With DFT-PBEsol, we obtain for cubic Cl3 Y3 Zn1 (space group #221) a total magnetic moment of 0.00 μB/formula unit.
With DFT (r2SCAN), we obtain for RbInS2 (space group I-4m2) a total magnetic moment of 0.00 μB/formula unit.
Calculations on rhombohedral H2 Mn1 Rh1 (space group #166) with DFT (r2SCAN) yield a total magnetic moment of 0.00 μB/formula unit.
With DFT-PBE, we obtain for cubic Ba1 Ca1 O6 Ru2 (space group #225) (remark: another spin order may be lower) a total magnetic moment of 3.67 μB/formula unit.
With r²SCAN+U+rVV10, we obtain for monoclinic Br1 Cl2 Mn1 (space group #12) a total magnetic moment of 0.00 μB/formula unit.
Calculations on hexagonal Ag1 Gd1 Ge1 (space group #189) with DFT-PBEsol (remark: other calculations of this phase find no net moment) yield a total magnetic moment of 7.03 μB/formula unit.
With HISS, we obtain for Fe2CoNi (space group R3m) (remark: another spin order may be lower) a total magnetic moment of 8.91 μB/formula unit.
Calculations on orthorhombic Cl4 Na2 Sr1 (space group #55) with r²SCAN+rVV10 yield a total magnetic moment of 0.00 μB/formula unit.
With DFT (r2SCAN), we obtain for CeFeSi2 (space group P21/m) a total magnetic moment of 0.00 μB/formula unit.
With DFT (r2SCAN), we obtain for tetragonal Mg1 Y1 Zr2 (space group #99) a total magnetic moment of 0.42 μB/formula unit.
With DFT (r2SCAN), we obtain for Pb3NiTa2O9 (space group Cm) (remark: another spin order may be lower) a total magnetic moment of 2.00 μB/formula unit.
Calculations on tetragonal Ir2 Mn1 Si1 (space group #139) with DFT (r2SCAN) yield a total magnetic moment of 0.00 μB/formula unit.
With DFT-PBE, we obtain for tetragonal Ga1 In2 Mg1 (space group #129) a total magnetic moment of 0.00 μB/formula unit.
With WC, we obtain for cubic Ag1 Ni1 (space group #221) a total magnetic moment of 0.19 μB/formula unit.
Calculations on NiWTe (space group P21/m) with DFT-PBE yield a total magnetic moment of 0.00 μB/formula unit.
With DFT (r2SCAN), we obtain for otavite (cadmium(II) carbonate) (space group #167) a total magnetic moment of 0.00 μB/formula unit.